* tetragonal AgCu2TiS4 (I-42m): DFT (r2SCAN) Ag 4d PDOS at E_F (states/eV/Ag atom) 0.41, Cu 3d PDOS at E_F (states/eV/Cu atom) 0.97, Ti 3d PDOS at E_F (states/eV/Ti atom) 0.43, S 3p PDOS at E_F (states/eV/S atom) 0.73
* hexagonal Zr3GaN2 (P63/mmc), Zn_Ga defect, 1 out of 6: r2SCAN+SOC (remark: doubtful: it includes the strain energy of another functional's geometry) substitution energy E_sub 0.97 eV
* hexagonal AlTi4N3(0001)/tetragonal La2O2Te(101) junction: r2SCAN+rVV10 (remark: this method failed a lab check: work of separation) work of separation 1.31 J m⁻²
* rhombohedral TlPuS2 (R-3m): r2SCAN+rVV10 average Bader volume of Tl 30.3 Å^3, average Bader volume of Pu 20.6 Å^3, average Bader volume of S 28.4 Å^3
* rhombohedral Ge6Si3C (R3m), under biaxial strain of +2.4% in the (0001) plane, other dimensions fixed: DFT (r2SCAN) mean nearest-neighbor separation 2.318 angstrom, minimum first-shell distance around C 1.993 angstrom, maximum first-shell bond length around carbon 1.993 angstrom
* cubic SiAs4Se8 (F-43m): r2SCAN+rVV10 mass per unit volume 4.91 g cm⁻³, energy relative to competing phases 49 meV/atom, crystal binding energy relative to isolated atoms 3.15 eV per atom
* monoclinic AgCoTe4 (C2/m): r2SCAN+rVV10 mean atomic volume 24.9 Å^3/atom
* orthorhombic SrMgSi2 (Pnma): DFT (r2SCAN) Sr-projected mean phonon frequency 113 1/cm, Mg-projected mean phonon frequency 226 1/cm, Si-projected mean phonon frequency 248 1/cm